{"formula": "AgY2TlS4", "sg": "#63", "xc": "r²SCAN", "mean Bader charge (Tl) [e]": 0.65, "mean Bader charge (Ag) [e]": 0.29, "mean Bader charge (Y) [e]": 2.04, "mean Bader charge (S) [e]": -1.25}
{"formula": "Al4Ag4Mg3", "sg": "#71", "xc": "r²SCAN", "mean Bader charge (Mg) [e]": 1.54, "mean Bader charge (Ag) [e]": -2.27, "mean Bader charge (Al) [e]": 1.11}
{"formula": "RuYLa2", "sg": "#62", "xc": "r²SCAN", "mean Bader charge (La) [e]": 0.66, "mean Bader charge (Y) [e]": 0.98, "mean Bader charge (Ru) [e]": -2.29}
{"formula": "Co12Ca2As7", "sg": "#174", "xc": "r²SCAN", "mean Bader charge (Ca) [e]": 1.35, "mean Bader charge (Co) [e]": 0.10, "mean Bader charge (As) [e]": -0.56}
{"formula": "GaRbTe2", "sg": "#140", "xc": "r2SCAN+rVV10", "mean Bader charge (Rb) [e]": 0.78, "mean Bader charge (Ga) [e]": 0.72, "mean Bader charge (Te) [e]": -0.75}
{"formula": "Mg4ScLa", "sg": "#216", "xc": "r²SCAN", "mean Bader charge (La) [e]": 0.80, "mean Bader charge (Sc) [e]": 0.96}
{"formula": "SrNi4In6", "sg": "I-42m", "xc": "r²SCAN", "mean Bader charge (Sr) [e]": 1.29, "mean Bader charge (Ni) [e]": -0.53, "mean Bader charge (In) [e]": 0.14}
{"formula": "Gd3MoO7", "sg": "Pnma", "xc": "r2SCAN+U", "mean Bader charge (Gd) [e]": 2.17, "mean Bader charge (Mo) [e]": 2.65, "mean Bader charge (O) [e]": -1.31}
{"formula": "beta-rhodium(III) oxide", "xc": "r²SCAN", "mean Bader charge (Rh) [e]": 1.38, "mean Bader charge (O) [e]": -0.92}
{"formula": "AlCu3", "sg": "#71", "xc": "r²SCAN", "mean Bader charge (Cu) [e]": -0.55, "mean Bader charge (Al) [e]": 1.64}
{"formula": "Y4AsP2", "sg": "#63", "xc": "r²SCAN", "mean Bader charge (Y) [e]": 1.59, "mean Bader charge (As) [e]": -2.03, "mean Bader charge (P) [e]": -2.16}
{"formula": "Nb4Ga2C", "sg": "Fd-3m", "xc": "r²SCAN", "mean Bader charge (Nb) [e]": 0.91, "mean Bader charge (Ga) [e]": -0.88, "mean Bader charge (C) [e]": -1.88}
{"formula": "rock-salt gadolinium bismuthide", "xc": "r2SCAN+rVV10", "mean Bader charge (Gd) [e]": 1.58, "mean Bader charge (Bi) [e]": -1.58}
{"formula": "AlFeF6", "sg": "#148", "xc": "r2SCAN+U", "mean Bader charge (Fe) [e]": 2.21, "mean Bader charge (Al) [e]": 2.65, "mean Bader charge (F) [e]": -0.81}
{"formula": "Na2BO4H4Cl", "sg": "#129", "xc": "r²SCAN", "mean Bader charge (Na) [e]": 0.89, "mean Bader charge (H) [e]": 0.57, "mean Bader charge (B) [e]": 2.43, "mean Bader charge (O) [e]": -1.42, "mean Bader charge (Cl) [e]": -0.80}
{"formula": "Cu7Pt4", "sg": "#1", "xc": "r²SCAN", "mean Bader charge (Pt) [e]": -0.45, "mean Bader charge (Cu) [e]": 0.26}